Computed values

r2SCAN+D3(BJ) run on HfPt4Se9Te in P3m1, +2.4% biaxial strain in the (0001) plane (remark: without LO-TO splitting) finished: top optical phonon = 227 cm⁻¹
PET-OMAD-S (machine-learned potential) run on CsNa2As (cesium sodium arsenide) in Fm-3m, cubic (remark: without LO-TO splitting) finished: top optical phonon = 145 cm⁻¹